DFT results

compound, symmetry, functional, result
SnWSe4, P2/m, vdW-DF-cx, conventional cell volume 144.3 Å³; number of formula units Z 1
Co2Rh3Ir3, Immm, DFT (r2SCAN), conventional cell volume (16 atoms) 212.2 Å³
Ba2MgCdPt4In2, C222, DFT (r2SCAN), conventional cell volume (20 atoms) 474.6 Å³
Zr12O3N, P312, DFT (r2SCAN), conventional cell volume (16 atoms) 289.3 Å³; volume per atom 18.08 Å³